Simulation summary

At the PBEsol level, InGaAlSb3 (P3m1, No. 156) shows a unit cell volume (Z = 1) of 185.1 Å³.
According to rVV10, TaPt2Se2S3Te (Cm, No. 8) has a unit cell volume of 401.2 Å³ and a number of atoms in the cell of 18.
According to SevenNet-0 (machine-learned potential), PTaO4 (Cmcm, No. 63) has a unit cell volume (24 atoms) of 270.5 Å³ and a volume per atom of 11.27 Å³.
At the PBE+D3(BJ) level, ZrSn2S4Se2 (Cm, No. 8) shows a unit cell volume (Z = 2) of 417.6 Å³.
According to r²SCAN+rVV10, AlSiS (R-3m, No. 166) has a unit cell volume (hexagonal axes) of 385.7 Å³, a number of atoms in the cell of 18 and a volume per atom of 21.43 Å³.
At the r²SCAN level, RbFeO3 (R-3m, No. 166) shows a unit cell volume (hexagonal axes) of 411.8 Å³ and a number of formula units Z of 6.
At the HSE06 level, CsCdI3 (P-1, No. 2) shows a unit cell volume of 577.7 Å³ and a number of formula units Z of 2.
At the r²SCAN level, Li2B (Immm, No. 71) shows a unit cell volume (12 atoms) of 165.5 Å³.
At the r²SCAN level, SrCd4Mg (P4/mmm) shows a unit cell volume of 147.8 Å³ and a number of atoms in the cell of 6.
At the r²SCAN+rVV10 level, Hg5Sn2F12 (P-1, No. 2) shows a unit cell volume (Z = 1) of 316.0 Å³.
At the PET-MAD-S 1.6 (machine-learned potential) level, Ag2HgSiSSe3 (Cm, No. 8) shows a unit cell volume (Z = 2) of 398.8 Å³.
At the r²SCAN level, BaBiSb (P21/m, No. 11) shows a unit cell volume (6 atoms) of 223.7 Å³.
According to MACE-MPA-0 (machine-learned potential), W3Fe5 (P4/mmm, No. 123) has a unit cell volume of 103.7 Å³, a number of formula units Z of 1 and a volume per atom of 12.96 Å³.
At the HSE06 level, MgAl2SnAs4 (I-42m, No. 121) shows a unit cell volume (16 atoms) of 401.9 Å³.
At the SevenNet-l3i5 (machine-learned potential) level, Ta2WCN2 (P3m1, No. 156) shows a unit cell volume of 64.76 Å³ and a number of atoms in the cell of 6.
At the r²SCAN+rVV10 level, Cs2ThBrCl5 (I4mm, No. 107) shows a unit cell volume of 615.1 Å³, a number of atoms in the cell of 18 and a volume per atom of 34.17 Å³.